Computed values

Calculations on AuIn2 (Fm-3m) with r2SCAN meta-GGA yield a phonon free energy Fph(50 K) of 16 meV/atom, a phonon free energy Fph(100 K) of 8 meV/atom, a phonon free energy Fph(200 K) of -24 meV/atom, a phonon free energy Fph(298 K) of -67 meV/atom, a phonon free energy Fph(600 K) of -244 meV/atom and a phonon free energy Fph(1000 K) of -540 meV/atom.

With r2SCAN meta-GGA, we obtain for AlB2N2P (I-4m2) (-1.5% uniaxial strain along [001]) a volume of 9.3 A^3/atom.

Calculations on CaCdGa₃ (I4̄m2, No. 119) with HSE06 hybrid DFT yield a DOS near EF (about ±0.2 eV) of 0.173 states/eV per atom.

Calculations on RbTlO (C2/m, No. 12) with r2SCAN+rVV10 yield an oxygen electric field gradient (Vzz) of -2.05 ×10²¹ V/m², an asymmetry parameter of the electric field gradient at O of 0.11, a magnitude of the O quadrupole coupling constant of 1.27 MHz and a highest nuclear quadrupole resonance frequency of oxygen of 0.380 MHz.